Computed values

SevenNet-0 (machine-learned potential) gives Mg3GaN3 (P4/mmm, No. 123) a cell volume V (Z = 1) of 83.56 Å³ and a volume per atom of 11.94 Å³. MS-B86bl gives TlPF6 (R-3) a volume of the conventional unit cell (hexagonal axes, 24 atoms) of 414.7 Å³. optB88-vdW gives ordered Rb0.5Na0.5H (Amm2, No. 38) (remark: doubtful: the cell isn't fully relaxed) a volume of the unit cell (24 atoms) of 457.2 Å³. r2SCAN gives HfAsO4F (C2/m) a volume of the unit cell of 356.3 Å³ and a number of formula units Z of 4. r2SCAN predicts that Mg3SnO (Pm-3m, No. 221) has a volume of the conventional unit cell of 81.90 Å³ and a number of atoms in the cell of 5. PW91 predicts that ZnCd3O4 (P-43m, No. 215) has a unit cell volume of 124.3 Å³ and a number of formula units Z of 1. r2SCAN gives Hf2ZrMo3N6 (P-62m, No. 189) a cell volume V of 131.8 Å³ and a number of atoms in the cell of 12. PET-MAD-S 1.6 (machine-learned potential) gives β-lithium aluminide a volume of the conventional unit cell of 254.3 Å³, a number of formula units Z of 8 and a volume per atom of 15.89 Å³. r2SCAN predicts that EuSbO2Cl (Cmcm) has a volume of the conventional unit cell of 367.6 Å³ and a number of atoms in the cell of 20. r2SCAN gives Y3TaO7 (Cmcm, No. 63) a unit cell volume (44 atoms) of 579.9 Å³ and a volume per atom of 13.18 Å³. PBEsol gives Co3Cu (P-3m1, No. 164) a volume of the unit cell (Z = 2) of 84.65 Å³. PET-MAD-S 1.6+D3(BJ) (machine-learned potential) gives B2NP (Pmn21, No. 31) a volume of the unit cell of 68.72 Å³ and a number of formula units Z of 2.